First-principles data

At the r²SCAN level, tetragonal Ga4V2Y (I4/mmm) shows an E_f of -0.5 eV/atom. According to HSE, a (01-15)-oriented rhombohedral CuLuO2 surface (R-3m) (top layer a half-occupied layer of LuO2, then Cu, from the bulk band edges) has a surface ionization potential of 6.0 eV. According to r²SCAN, a neutral vacant B site (Va_B) in tetragonal Ru4LaB4 (P4_2/n) (at the B-rich extreme) has an unrelaxed defect formation energy of 2.72 eV and a ΔM_net of 0.0 μ_B. According to r²SCAN, orthorhombic Y3CS2 (Immm) has a number of electrons in occupied 4d states per Y atom of 2.0, a number of electrons in occupied 2p states per C atom of 3.4, an occupied C 2p band centre relative to EF of -2.18 eV, a number of electrons in occupied 3p states per S atom of 4.7 and an occupied S 3p band centre relative to EF of -5.10 eV. At the rSCAN level, orthorhombic ZnCd3Te3S (Pmm2) shows a hole eff. mass (directional harmonic avg.) of 0.489 m0. At the r2SCAN shifted to the HSE06 gap + spin-orbit coupling level, monoclinic Bi3YTe6 (P2_1/m) shows a refractive index for 589 nm light polarised at an angle of 30° to the a-axis of 4.27, a refractive index along the b axis at 589 nm of 4.22 and a principal refractive index at 589 nm (axis inclined 50° to c) of 4.39. At the r²SCAN level, a (100)-oriented monoclinic Zr3Sc2Ge4 surface (P2_1/c) shows a specific surface energy of 1.4 J/m^2. According to HSE, a (11-20)-oriented trigonal HgMgS2 surface (P3m1) (top layer HgMgS2, then HgMgS2, from the bulk band edges) has an E_vac − E_CBM of 4.5 eV. According to r2SCAN+U, NaMnF3 (R3c) has a magnetization M of 0.0 μB per atom. At the r2SCAN+U shifted to the HSE06 gap level, orthorhombic FeCoMg14O16 (Pmmm) shows a n∞ of 1.75, an optical dielectric constant of 3.07, a n at 589 nm of 1.77, a long-wavelength birefringence of 0.016, a birefringence at 589 nm of 0.019 and an Abbe number of 51. According to r²SCAN, CaB5O7F3 (Cmc21) (at 300 K) has a median group velocity of heat-carrying phonons of 2.6 km s⁻¹. According to r²SCAN, tetragonal Cs2SiH5F (I4mm) has a number of electrons in occupied 5p states per Cs atom of 6.0, a VBM-referenced center of mass of the occupied Cs 5p partial DOS of -7.65 eV, a number of electrons in occupied 3p states per Si atom of 2.4, a VBM-referenced center of mass of the occupied Si 3p partial DOS of -3.58 eV, a number of electrons in occupied 1s states per H atom of 1.3 and a VBM-referenced center of mass of the occupied H 1s partial DOS of -2.28 eV. At the r²SCAN level, the 119Sn Mössbauer spectrum of Ag8InSn2 (C2/m) shows an isomer shift (IS) at the Sn site relative to CaSnO3 or SnO2 of 2.16 mm/s, a quadrupole splitting ΔEQ of Sn of -1.60 mm/s, a principal EFG component Vzz at the Sn site of 19.3 ×10²¹ V/m² and an EFG asymmetry parameter η at the Sn site of 0.16. According to r²SCAN, monoclinic Rh2Ni3Ti4 (C2/m) has a number of electrons in occupied 3d states per Ti atom of 2.9, an occupied Ti 3d band centre relative to EF of -2.35 eV, a number of electrons in occupied 3d states per Ni atom of 8.8, an occupied Ni 3d band centre relative to EF of -2.16 eV, a number of electrons in occupied 4d states per Rh atom of 8.3 and an occupied Rh 4d band centre relative to EF of -3.47 eV. At the r²SCAN level, cubic ZnAuPtTi (F-43m) shows a real dielectric function ε1(633 nm) of 0.19 and an imaginary relative permittivity (2nk) at 633 nm of 14. At the r2SCAN+rVV10 level, the (100) surface of BaMgBiF (P4/nmm) (ending in BaMgBiF over BaMgBiF) shows a shift of the outer Ba atoms toward the vacuum, relative to the slab midplane of -0.22 Å, a shift of the outer Mg atoms toward the vacuum, relative to the slab midplane of -0.09 Å, a shift of the outer Bi atoms toward the vacuum, relative to the slab midplane of 0.14 Å and a shift of the outer F atoms toward the vacuum, relative to the slab midplane of -0.28 Å.